Mn3Cu2Be11 (space group Pm-3m) was studied in r2SCAN, where its density ρ equals 4.34 g/cm^3, its formation energy ΔEcp relative to the most competing phases equals 156 meV/atom, its cohesive energy equals 3.74 eV atom⁻¹ and its Fermi-level density of states equals 0.28 per eV per atom.

Within r2SCAN, NbNi4Rh (space group F-43m) is found to have a highest magnetic moment on any atom of 0.46 μ_B, a saturation magnetic polarisation Js of 0.29 T, a spin polarization ratio at the Fermi energy (absolute value) of 22 % and a min(E_non-FM) − EFM of 12 meV per magnetic atom.

Within r²SCAN+rVV10, K2CdCl4 (space group Pbam, orthorhombic) is found to have a formation energy of -1.94 eV atom⁻¹.

ZrVSi (space group I4/mmm, tetragonal) was studied in r2SCAN, where its interband ε2 at 3 eV equals 13 and its interband ε2 at 5 eV equals 9.0.

Tl2(SeO3)3 (space group P2_1/c, monoclinic) was studied in r²SCAN+rVV10, where its average electron effective mass equals 1.90 m_e.

ScTiRh2 (space group P4/mmm, tetragonal) was studied in r2SCAN, where its real part of the relative permittivity at 633 nm equals -0.04 and its imaginary part of the relative permittivity at 633 nm equals 15.

LuRhO3 (space group Pnma, orthorhombic) was studied in r2SCAN, where its frequency of the strongest IR mode equals 617 cm⁻¹, its band strength A of the most intense IR absorption equals 431 km/mol, its infrared intensity sum equals 2928 km/mol and its highest LO frequency of the IR-active modes equals 670 cm⁻¹.

RbKTcF6 (space group P-31c, trigonal) was studied in HSE06, where its calculated band gap equals 4.44 eV.

C7H2Ag2O6 (space group C2/c, monoclinic) was studied in r²SCAN+rVV10, where its average electron effective mass equals 8.60 m_e.

Within r2SCAN, strontium indate (space group P6_322, hexagonal) is found to have a net magnetization of 0.00 μ_B/atom.

CaPtRhO6 (space group P-31c, trigonal) was studied in r2SCAN, where its principal EFG component Vzz at the O site equals -7.25 ×10²¹ V/m², its EFG asymmetry (O) equals 0.95, its magnitude of CQ(O) equals 4.49 MHz and its O NQR frequency ν_NQR (highest line) equals 1.20 MHz.

cesium (space group I4/mmm, tetragonal) was studied in r2SCAN, where its average volume of cesium atoms by Bader partitioning equals 122.7 Å3.